Calculated properties

[r2SCAN] LaYMgO4 (P212121): unit cell volume (28 atoms) = 375.5 Å³
[HSE06] BeZn3Se3S (R3m): conventional cell volume (hexagonal axes) = 496.9 Å³, number of formula units Z = 3, volume per atom = 20.70 Å³